Simulation summary

Ag1 Np3 Rb2 S8 (P1, no. 1) by r2SCAN+rVV10 → field gradient Vzz (Ag) 2.98 ×10²¹ V/m², field gradient's asymmetry (Ag) 0.99
Cr1 Mo4 Ti1 (C2/m, no. 12) by DFT (r2SCAN) → field gradient Vzz (Ti) 0.35 ×10²¹ V/m², field gradient's asymmetry (Ti) 0.71, quadrupole coupling size (Ti) 2.09 MHz, highest NQR line (Ti) 0.423 MHz, field gradient Vzz (Cr) -0.20 ×10²¹ V/m², field gradient's asymmetry (Cr) 0.47